Calculated properties

| crystal | symmetry | method | result |
|---|---|---|---|
| Al1 C1 Hf2 | R3m | DFT-LDA | volume of the unit cell (hexagonal axes, Z = 3) 191.6 Å³ |
| Mg5Ag6Al | Immm | HSE06 hybrid DFT | volume of the unit cell 431.6 Å³; number of atoms in the cell 24 |
| B2 C1 Hg3 Ru9 | P-3m1 | DFT (PBE) | volume of the unit cell (15 atoms) 212.0 Å³ |
| In8 Mg1 | I4/mmm | HSE06 hybrid DFT | cell volume (18 atoms) 466.7 Å³ |
| Ca2 N3 V1 | C2/c | PET-OMAD-S (machine-learned potential) | cell volume V 656.5 Å³; number of atoms in the cell 48; volume per atom 13.68 Å³ |
| Mg1 Ru2 Te5 | Pmn2_1 | r²SCAN+rVV10 | conventional cell volume 394.1 Å³; number of atoms in the cell 16; volume per atom 24.63 Å³ |
| zircon-type LuVO4 | I41/amd | DFT (PBEsol) | cell volume V (24 atoms) 304.7 Å³ |
| As4 Co1 Ir3 La2 | P-4m2 | r2SCAN meta-GGA | cell volume V (Z = 1) 185.6 Å³ |
| Mn1 O6 Pb2 Si1 | C2/c | r²SCAN+U | unit-cell volume 537.6 Å³; number of formula units Z 4; volume per atom 13.44 Å³ |
| Cu2 Sr1 | P6/mmm | DFT (PBEsol) | unit cell volume (3 atoms) 63.73 Å³ |
| Ge2 La1 Pd2 | I4/mmm | r2SCAN meta-GGA | conventional cell volume (10 atoms) 194.6 Å³ |
| gamma-Ni | - | DFT (PBE) | unit cell volume 43.56 Å³; number of atoms in the cell 4 |